Computed values

- Au2Se (P-3m1): MACE-MPA-0 (machine-learned potential) conventional cell volume (3 atoms) 61.76 Å³
- Ta2Ge (I4/mcm): mBEEF conventional cell volume (Z = 4) 195.5 Å³
- GaAl5N5P (P3m1): MACE-MPA-0 (machine-learned potential) conventional cell volume 143.9 Å³, number of formula units Z 1
- CaInI3 (Cmcm): DFT-r2SCAN conventional cell volume (20 atoms) 804.7 Å³
- NbAu2Ag (P4/mmm): mBEEF conventional cell volume 68.09 Å³, number of atoms in the cell 4, volume per atom 17.02 Å³
- Ce2O(PO4)2 (Cmce): r²SCAN+U conventional cell volume (Z = 4) 811.2 Å³
- Y2B3C2 (Cmmm): r²SCAN+rVV10 conventional cell volume 168.4 Å³, number of atoms in the cell 14
- Ti4C3Sb (R-3m): DFT-PBEsol conventional cell volume (hexagonal axes, 24 atoms) 295.2 Å³
- TiMo2CN2 (P3m1): r²SCAN+rVV10 conventional cell volume (Z = 1) 60.17 Å³, volume per atom 10.03 Å³
- ScInAl2N4 (R-3m): DFT-r2SCAN conventional cell volume (hexagonal axes, 24 atoms) 243.4 Å³, volume per atom 10.14 Å³
- LaPdGeP (P4/nmm): DFT-PBEsol conventional cell volume 165.5 Å³, number of formula units Z 2, volume per atom 20.69 Å³
- Na3AmBi2 (P-3m1): r²SCAN+rVV10 conventional cell volume (Z = 1) 172.4 Å³, volume per atom 28.73 Å³
- MgSiCSe (R3m): DFT-PBEsol conventional cell volume (hexagonal axes, Z = 3) 220.8 Å³
- ScZn3GaSe6 (R3m): r²SCAN+D3(BJ) conventional cell volume (hexagonal axes) 765.8 Å³, number of atoms in the cell 33
- Sr3Pd4In4 (I-43m): DFT-r2SCAN conventional cell volume (22 atoms) 561.0 Å³
- dicobalt phosphide (P4/nmm): r²SCAN+rVV10 conventional cell volume (6 atoms) 64.38 Å³
- BaSrHf2O6 (R3m): DFT-r2SCAN (remark: doubtful) conventional cell volume (hexagonal axes) 424.3 Å³, number of formula units Z 3, volume per atom 14.14 Å³
- Ag2Zn2AlGaS6 (P1): DFT-HSE06 conventional cell volume 252.7 Å³, number of atoms in the cell 12
- ordered CdTe0.25S0.75 (P-43m): DFT-r2SCAN conventional cell volume 221.2 Å³, number of atoms in the cell 8
- NiGeP2 (P-1): DFT-PBE conventional cell volume (16 atoms) 255.8 Å³, volume per atom 15.99 Å³
- ScZr4TiSn4 (P4/m): r²SCAN+SOC conventional cell volume (Z = 1) 224.7 Å³
- TiPtSi2 (Pmn21): PET-MAD-S 1.6 (machine-learned potential) conventional cell volume 114.6 Å³, number of formula units Z 2
- covellite copper(II) sulphide (P63/mmc): PBE+D3 conventional cell volume 197.8 Å³, number of atoms in the cell 12
- CsNaMg2P2 (P4mm): BEEF-vdW conventional cell volume (6 atoms) 166.3 Å³, volume per atom 27.72 Å³